[GLLB-SC] 2H-CuAlO2 [P63/mmc], at 10 GPa: calculated smallest valence-to-conduction band gap at the same k-point = 4.421 eV
[MS2] PdPtS2Se2, ultrathin sheet (remark: doubtful): electron affinity = 4.17 eV
[PBE] Rb2Mn3Se4 [Ibam]: ρ = 4.36 g cm⁻³, energy relative to the most stable decomposition products = -98 meV per atom, cohesive energy = 3.47 eV/atom
[r²SCAN+U] BaFe2O3 [Immm]: largest site-resolved magnetic moment = 3.28 Bohr magnetons, saturation magnetization = 0.00 T, ferromagnetic stabilization energy relative to the lowest competing magnetic order = -72 meV per magnetic atom